{"formula": "Sc6Ru5Si", "sg": "Cmmm, No. 65", "case": "(001) surface, outermost layer Ru2Si, subsurface 3 Sc and, on the other side, outermost layer 3 Sc, subsurface 3 Ru", "xc": "r2SCAN meta-GGA", "surface energy γ̄ (mean of top and bottom surfaces) [J/m2]": 2.07, "mean tensile surface stress τ (in-plane average) [N/m]": 1.8}
{"formula": "YIn deposited on AlSb(001)", "xc": "r2SCAN with HSE06 band edges", "remark": "this method failed its lab check", "φBn [eV]": 0.69, "φBp [eV]": 0.88}